Computed values

CrCo3 (Pmmn) was studied in r²SCAN, where its mean Bader basin volume (Cr) equals 9.9 Å³ and its mean Bader basin volume (Co) equals 11.5 Å³. CCr2PrSi2 (P4/mmm) was studied in r²SCAN, where its mean Bader basin volume (Pr) equals 18.5 Å³, its mean Bader basin volume (Cr) equals 10.4 Å³, its mean Bader basin volume (Si) equals 18.8 Å³ and its mean Bader basin volume (C) equals 11.4 Å³. Within r2SCAN+rVV10, LaSc4Te6 (Cmcm) is found to have a mean Bader basin volume (La) of 23.1 Å³, a mean Bader basin volume (Sc) of 12.4 Å³ and a mean Bader basin volume (Te) of 39.0 Å³. Br7In4 (R-3m) was studied in r2SCAN+rVV10, where its mean Bader basin volume (In) equals 27.5 Å³ and its mean Bader basin volume (Br) equals 38.0 Å³. Within r²SCAN, Ag6SSe2 (C2/c) is found to have a mean Bader basin volume (Ag) of 22.6 Å³, a mean Bader basin volume (Se) of 29.2 Å³ and a mean Bader basin volume (S) of 21.3 Å³. Within r²SCAN, Cu2ZnO4 (P3m1) is found to have a mean Bader basin volume (Cu) of 8.0 Å³, a mean Bader basin volume (Zn) of 9.6 Å³ and a mean Bader basin volume (O) of 11.3 Å³. Within r²SCAN, CaO7Ti3 (Pnma) is found to have a mean Bader basin volume (Ca) of 12.0 Å³, a mean Bader basin volume (Ti) of 7.9 Å³ and a mean Bader basin volume (O) of 15.7 Å³. RaBiO2Br (Cmcm) was studied in r2SCAN+rVV10, where its mean Bader basin volume (Ra) equals 28.6 Å³, its mean Bader basin volume (Bi) equals 23.0 Å³, its mean Bader basin volume (O) equals 15.3 Å³ and its mean Bader basin volume (Br) equals 37.8 Å³. Within r²SCAN, AsEuSc (I4/mmm) is found to have a mean Bader basin volume (Eu) of 23.2 Å³, a mean Bader basin volume (Sc) of 16.3 Å³ and a mean Bader basin volume (As) of 34.1 Å³. Within r²SCAN, Hf2Mn3Si4 (P21/c) is found to have a mean Bader basin volume (Hf) of 13.7 Å³, a mean Bader basin volume (Mn) of 11.6 Å³ and a mean Bader basin volume (Si) of 17.0 Å³. In8Sn (I4/mmm) was studied in r²SCAN, where its mean Bader basin volume (In) equals 26.1 Å³ and its mean Bader basin volume (Sn) equals 28.7 Å³. Within r2SCAN+rVV10, Bi8S13Tl2 (C2/m) is found to have a mean Bader basin volume (Tl) of 31.6 Å³, a mean Bader basin volume (Bi) of 22.3 Å³ and a mean Bader basin volume (S) of 28.5 Å³.